r2SCAN predicts that Al3 Hf3 Pd2 Rh1 (P-62m) has an Al NQCC (absolute value) of 1.88 MHz and a maximum aluminum nuclear quadrupole resonance (NQR) frequency of 0.564 MHz.
HSE06 predicts that Al2 As3 Ga2 Sb1 (R3m) has an electron effective mass m* of 0.10 m₀.
r²SCAN+rVV10 gives Ca3Pt (Cmcm) a bulk modulus B_0 of 30 GPa.
r2SCAN gives Ge2 Y1 (Cmmm) (calculated at 300 K) a phonon frequency below which 50% of the heat is carried of 62 cm⁻¹ and a phonon frequency below which 90% of the heat is carried of 143 cm⁻¹.
r²SCAN+rVV10 gives PbAt2 (P63mc) (-1.2% uniaxial strain along [11-20]) a strain energy of 0.402 meV per atom and an applied uniaxial stress (σ > 0 for tension) of -0.244 GPa.
PBEsol gives Al2 Fe7 (P-3m1) (at 2.5 GPa) a magnetic moment per atom of 1.52 μB per atom.
r2SCAN predicts that Ba2 Bi1 O6 Te1 (Fm-3m) has a principal EFG component V_zz at the Ba site of 0.00 ×10²¹ V/m², a principal EFG component V_zz at the Bi site of 0.00 ×10²¹ V/m², a principal EFG component V_zz at the Te site of 0.00 ×10²¹ V/m², a principal EFG component V_zz at the O site of 10.0 ×10²¹ V/m², an electric field gradient asymmetry η at the oxygen nucleus of 0.00 and an O NQCC (absolute value) of 6.22 MHz.
HSE06 predicts that Bi1 Se6 Y3 (P21/m) has a calculated minimum direct band gap of 2.16 eV, a calculated band gap including spin-orbit coupling of 1.48 eV and a calculated lowest direct bandgap including spin-orbit interaction of 1.52 eV.
r²SCAN+rVV10 gives F6 Hf1 In2 (P-3m1) a principal EFG component V_zz at the In site of -9.23 ×10²¹ V/m², an electric field gradient asymmetry η at the indium nucleus of 0.00, an In NQCC (absolute value) of 172 MHz, a maximum indium nuclear quadrupole resonance (NQR) frequency of 28.7 MHz, a principal EFG component V_zz at the Hf site of -3.04 ×10²¹ V/m² and an electric field gradient asymmetry η at the hafnium nucleus of 0.00.
r²SCAN+U+rVV10 gives BaMnSn2Br8 (P-1) an electron effective mass m* of 1.20 m₀.
PBEsol gives In5 P3 Sb2 (C2) a bulk modulus B_0 of 55 GPa.
r2SCAN gives Rh5Ge3 (Pbam) an interband part of Im ε(ω) at a photon energy of 0.5 eV of 56, an interband part of Im ε(ω) at a photon energy of 0.75 eV of 44, an interband part of Im ε(ω) at a photon energy of 1 eV of 35, an interband part of Im ε(ω) at a photon energy of 1.25 eV of 33, an interband part of Im ε(ω) at a photon energy of 1.5 eV of 31 and an interband part of Im ε(ω) at a photon energy of 2 eV of 26.